compound & symmetry & system & theory & B0 [GPa] \\
\hline
CsCl-type TiRu & - & - & DFT-PBEsol & 234 \\
tetragonal OsBeCa2N4 & No. 82 & non-spin-polarized & r²SCAN+rVV10 & 131 \\